Within r²SCAN, K2CdPH [P21/m] is found to have an electron density of states mass of 0.56 m_e, an effective density of conduction states at 300 K of 1e+19 per cm³, a distance to the next conduction band of 0.66 eV, a hole mass of 0.61 m_e, a hole density of states mass of 3.6 m_e and an effective density of valence states at 300 K of 1.7e+20 per cm³.
MgZnHgCl6 [Cm] was studied in LDA+U, where its bulk modulus equals 25 GPa.
AcPaSi₂O₈ [I4̄m2, #119] was studied in HSE, where its calculated least direct gap equals 4.30 eV, its calculated band gap with spin-orbit coupling equals 3.93 eV and its calculated least direct gap with spin-orbit coupling equals 3.96 eV.
Within r²SCAN, the (110) face of α-PbO2-type titania (O termination above Ti, from the bulk band edges) is found to have a surface electron affinity of 4.58 eV. Experiment gives TiO2 (phase not stated) a surface electron affinity of 4.8 eV (single crystal, (110) face, derived from measured work function minus bulk Fermi level depth, UPS and conductivity).
Within r2SCAN+U shifted to the HSE06 gap, Pb2NiPuO8 [Cmmm] is found to have a refractive index at long wavelengths of 2.28, an electronic permittivity of 5.20, a refractive index at 589 nm of 2.39, a birefringence at long wavelengths of 0.260, a birefringence at 589 nm of 0.300 and an onset of direct absorption at 1 per μm of 3.13 eV.
Within r2SCAN+U, ErMn₂O₅ [Pbam, #55] (temp. 300 K) is found to have a frequency below which heat is carried (50%) of 63 cm-1 and a frequency below which heat is carried (90%) of 194 cm-1.
KUSbO₆ [Ima2, #46] was studied in r²SCAN, where its electron effective mass equals 38.00 electron masses.
Within r2SCAN+rVV10 with HSE06 band edges, a Pd₇Se₄(010) (P2₁2₁2)/TiO₂(101) (P4₂/mnm) stack (remark: this method failed a lab check: a barrier's change between two metals on one substrate) is found to have an electron barrier of 0.85 eV and a hole barrier of 2.52 eV.
Within r²SCAN, Ca₂AgSn₃ [Cm, #8] is found to have a unscreened plasma energy of free electrons of 3.65 eV, a least unscreened plasma energy over polarisations of 2.57 eV, a lowest plasmon of 12.20 eV, a sunlight absorbed by an opaque piece of 41 %, a daylight through a 10 nm film of 20 % and a width of hyperbolic range of 0.00 eV.
The (0001) face of ordered Hf₀.₅Zr₀.₅AuGa [P6̄m2, #187] (half a layer of Zr termination above Ga) was studied in r²SCAN, where its outer atoms move out from slab middle (Zr) equals -0.46 Å.
Within r2SCAN+U, YAl₇Cr₈Sb₈O₄₈ [Cmm2, #35] is found to have a calculated band gap of 0.48 eV.
Within r²SCAN, Sc₅Co₄In [P4/mmm, #123] is found to have a shear modulus of 59.8 GPa, a Young's modulus of 147 GPa, a Poisson ratio of 0.23, a density of 5.62 g/cm³, a hydrostatic bulk modulus of 91.0 GPa and a universal anisotropy index of 0.08.
potassium metagallate [P6₃/mmc, #194] was studied in SevenNet-l3i5 (machine-learned potential), where its lowest optical phonon at the zone centre (negative if imaginary) equals 59.58 cm⁻¹.
Within r2SCAN+U, CoCmO₃ [R3̄c, #167] (remark: One compound that might be among its lowest competing phases, Co3Cm4O10 (structure by analogy, space group P2_1/c, with 68 atoms in its primitive cell), went uncalculated, so the energy above the hull may be too low) is found to have an energy above hull of 40 meV/atom.
Within r²SCAN, the Se 3d core level of sudovikovite (platinum(IV) selenide) (reference: 2H-NbSe2, in space group 194) is found to have a binding energy from the Fermi level of 54.36 eV, a binding energy shift of 1.26 eV, an initial state part of the shift of 1.41 eV and a screening part of the shift of -0.15 eV.
Within r²SCAN, NdAuGe [P6₃mc, #186] (remark: metallic, and in good metals electrons carry most of the heat) is found to have a bulk over shear modulus of 2.06, a longitudinal sound speed of 3.87 km/s, a transverse sound speed of 2.10 km/s, a mean sound speed of 2.35 km/s, a Debye temperature of 247 K and a minimum lattice thermal conductivity of 0.56 W/(m K).
ordered Ta₀.₅Nb₀.₅NiB [Amm2, #38] was studied in r²SCAN, where its electrons per atom (filled shells, B 2p) equals 2.6 and its band centre from the Fermi level (filled shells, B 2p) equals -4.86 eV.
Within r²SCAN, Zr2CoPt9 [P4/mmm] is found to have a sizes of spin moments (with spin-orbit coupling, Co) of 2.41 μB.
Within r2SCAN+rVV10, GeSe(100) (Pnma) deposited on CaO(100) (Fm3̄m) is found to have a work of separation of 0.55 J/m², a shortest distance across of 1.90 Å and an interface dipole of 1.74 eV.
Within HSE, Tl₃Mg₂SnF₉ [P3̄m1, #164] is found to have a calculated band gap of 4.23 eV.
Within TASK, NaCaScF₆ [P3, #143] (remark: doubtful) is found to have an electron effective mass of 6.18 electron masses.
Within r2SCAN+rVV10, amorphous Zr40Bi34Te26 oxide (remark: a learned potential made the glass) is found to have a mean Born charge (Bi) of 4.07 e, a mean Born charge (O) of -2.43 e, a mean Born charge (Te) of 3.96 e and a mean Born charge (Zr) of 5.09 e.
Within r2SCAN+rVV10 with HSE06 band edges, a Mg-for-Sc substitution in ScAsS₃ [Pnma, #62] (in the growth regime where the defect forms most readily) is found to have a formation energy with Fermi level in mid gap of 0.72 eV.
Within r²SCAN, CePu4Co3 [P4/mbm] is found to have a width of hyperbolic range of 0.00 eV and a mean interband ε2 from 800 to 2500 nm of 60.
LiNbO3-type magnesium metatitanate (temp. 300 K) was studied in r²SCAN, where its cubic forces at classical thermal displacements percent of harmonic equals 15, its four phonon percent of heat carrying phonons scattering equals 4 and its tunnelling percent of conductivity equals 4.
BiMg2VO6 [Pnma] was studied in r²SCAN, where its electrons per atom (filled shells, Bi 6s) equals 1.7, its band centre from the valence band top (filled shells, Bi 6s) equals -7.87 eV, its electrons per atom (filled shells, Bi 6p) equals 1.4, its band centre from the valence band top (filled shells, Bi 6p) equals -2.84 eV, its electrons per atom (filled shells, V 3d) equals 3.0 and its band centre from the valence band top (filled shells, V 3d) equals -3.20 eV.
La₃Pd₂PtSn₃ [P6̄2m, #189] was studied in r²SCAN, where its volume equals 24.0 Å³ per atom.
Within the learned potential PET-MAD, at its own relaxed structure and not DFT's, Bi₂Zn₄Te₇ [P3m1, #156] is found to have a volume in a learned potential, at its own relaxed structure of 31.32 Å³ per atom, a formation energy in a learned potential, at its own relaxed structures of -0.448 eV per atom and an energy above rivals in a learned potential, at its own relaxed structures of 29 meV per atom.
K2FeCl2F2 [C2/m] was studied in r2SCAN+U shifted to the HSE06 gap, where its refractive index at 589 nm (at 15° from a) equals 1.59, its refractive index at 589 nm (at 16° from c) equals 1.63 and its refractive index at 589 nm (along b) equals 1.65.
Within r²SCAN, LaIrPdP₂ [P4/nmm, #129] is found to have a unscreened plasma energy of free electrons of 4.41 eV, a least unscreened plasma energy over polarisations of 2.95 eV, a lowest plasmon of 17.50 eV, a sunlight absorbed by an opaque piece of 50 %, a daylight through a 10 nm film of 42 % and a width of hyperbolic range of 0.00 eV.
Within r²SCAN, NiPtSi2 [P21/m] is found to have a bulk modulus of 188 GPa.
Nb₂Mo₂AlC₃ [P6₃/mmc, #194] was studied in r²SCAN, where its shear modulus equals 128 GPa and its Young's modulus equals 324 GPa.